{"compound": "Ni4InGaZn2", "space_group": "Pmmm, no. 47", "method": "PET-OMat-S (machine-learned potential)", "volume of the conventional unit cell [Å³]": 104.2, "number of atoms in the cell": 8}